Computed values

[r²SCAN] Ga7Al3 [C2/m]: states at the Fermi level = 0.36 per eV per atom
[r²SCAN] ScHfPt [Pnma]: states at the Fermi level = 0.55 per eV per atom
[r²SCAN] Mn2VAl [Fm-3m]: states at the Fermi level = 0.42 per eV per atom
[r²SCAN] Mg6AuSn [P4/mmm]: states at the Fermi level = 0.32 per eV per atom
[r²SCAN] TiFe2Co3 [Cmmm]: states at the Fermi level = 0.33 per eV per atom
[r²SCAN] La8Cu2In [C2/m]: states at the Fermi level = 0.80 per eV per atom
[r²SCAN] HfNbSn [I4/mmm]: states at the Fermi level = 0.42 per eV per atom
[r²SCAN] Mg3Rh2Si [Fd-3m]: states at the Fermi level = 0.48 per eV per atom
[r²SCAN] SrScAu2 [Fm-3m]: states at the Fermi level = 0.81 per eV per atom
[r²SCAN] Ba3Rh4Cu2 [C2/m]: states at the Fermi level = 0.54 per eV per atom
[r²SCAN] Zr4NbC4 [I4/m]: states at the Fermi level = 0.48 per eV per atom
[r²SCAN] Y3Ir3Al [Cmcm]: states at the Fermi level = 0.53 per eV per atom
[r²SCAN] Mn3Pt [I4/mmm]: states at the Fermi level = 0.39 per eV per atom
[r²SCAN] Nb4Mo11B20 [Immm]: states at the Fermi level = 0.37 per eV per atom
[r²SCAN] SrRuIn4 [Pmma]: states at the Fermi level = 0.61 per eV per atom
[r²SCAN] W3Mo [P2/m]: states at the Fermi level = 0.42 per eV per atom